Computed values

CaFI on MoSTe
functional: r²SCAN+rVV10 with HSE06 band edges
remark: this method failed a lab check: barrier for holes
hole barrier from MoSTe into CaFI: 2.31 eV